First-principles data

With r2SCAN meta-GGA, we obtain for CoRu3Ga4 (P4/mmm) (remark: metallic, and in good metals electrons carry most of the heat) a ratio of bulk to shear moduli (K/G) of 2.11, a longitudinal speed of sound of 5.77 km/s, a transverse sound velocity of 3.11 km/s, a mean sound velocity v$_m$ of 3.47 km/s, a Debye temperature of 438 K and a κ$_L$,min of 1.2 W/m·K.
With r2SCAN meta-GGA, we obtain for Y$_4$RuPt$_3$ (P4/mmm) (remark: metallic, and in good metals electrons carry most of the heat) a ratio of bulk to shear moduli (K/G) of 2.65, a longitudinal speed of sound of 4.17 km/s, a transverse sound velocity of 2.09 km/s, a mean sound velocity v$_m$ of 2.35 km/s, a Debye temperature of 255 K and a κ$_L$,min of 0.62 W/m·K.
With r2SCAN meta-GGA, we obtain for SrAgAuAl$_2$ (Imm2) (remark: metallic, and in good metals electrons carry most of the heat) a ratio of bulk to shear moduli (K/G) of 3.28, a longitudinal speed of sound of 3.82 km/s, a transverse sound velocity of 1.78 km/s, a mean sound velocity v$_m$ of 2.00 km/s, a Debye temperature of 212 K and a κ$_L$,min of 0.52 W/m·K.
Calculations on TlAgS (Pnma) with r2SCAN meta-GGA yield a ratio of bulk to shear moduli (K/G) of 3.13, a longitudinal speed of sound of 2.47 km/s, a transverse sound velocity of 1.17 km/s, a mean sound velocity v$_m$ of 1.32 km/s, a Debye temperature of 135 K and a κ$_L$,min of 0.32 W/m·K.
Calculations on NaCuO (I4/mmm) with r2SCAN meta-GGA yield a ratio of bulk to shear moduli (K/G) of 2.14, a longitudinal speed of sound of 4.73 km/s, a transverse sound velocity of 2.54 km/s, a mean sound velocity v$_m$ of 2.83 km/s, a Debye temperature of 343 K and a κ$_L$,min of 0.90 W/m·K.
Calculations on SrYCoO$_4$ (I4mm) with r2SCAN+U yield a ratio of bulk to shear moduli (K/G) of 1.60, a longitudinal speed of sound of 7.24 km/s, a transverse sound velocity of 4.23 km/s, a mean sound velocity v$_m$ of 4.69 km/s, a Debye temperature of 613 K and a κ$_L$,min of 1.7 W/m·K.
With r2SCAN meta-GGA, we obtain for YNi$_3$AuB (P6/mmm) (remark: metallic, and in good metals electrons carry most of the heat) a ratio of bulk to shear moduli (K/G) of 2.66, a longitudinal speed of sound of 5.03 km/s, a transverse sound velocity of 2.52 km/s, a mean sound velocity v$_m$ of 2.82 km/s, a Debye temperature of 353 K and a κ$_L$,min of 0.99 W/m·K.
Calculations on La4SbAs3 (Pmmm) with r2SCAN+rVV10 (remark: metallic, and in good metals electrons carry most of the heat) yield a ratio of bulk to shear moduli (K/G) of 1.62, a longitudinal speed of sound of 4.48 km/s, a transverse sound velocity of 2.61 km/s, a mean sound velocity v$_m$ of 2.89 km/s, a Debye temperature of 275 K and a κ$_L$,min of 0.55 W/m·K.